Computed values

With r2SCAN, we obtain for Ba5V3O12F [P63/m] a K0 of 66 GPa. Calculations on Sc₂Hf₂Co₃(101̄1) surface [R3̄m] (11.2-Å-thick slab) with WC (remark: doubtful: it includes the strain energy of another functional's geometry) yield a specific surface energy of 1.99 J/m². Calculations on the neutral point defect Va_Cs in Cs₂MoCl₄I₂ [I4/mmm] (supercell size: 36 atoms, reference: pure elements) with r²SCAN+rVV10 (remark: doubtful: it includes the strain energy of another functional's geometry) yield an E_f of 4.76 eV. Calculations on Bi on Y's site in amorphous Y2O3 with HSE06 (remark: this method failed its lab check; a learned potential made the glass) yield a CTL standard deviation across sites, (+2/+1), relative to E_VBM of 0.28 eV, a CTL standard deviation across sites, (+1/0), relative to E_VBM of 0.30 eV, a CTL standard deviation across sites, (0/-1), relative to E_VBM of 0.25 eV and a CTL standard deviation across sites, (+2/0), relative to E_VBM of 0.28 eV.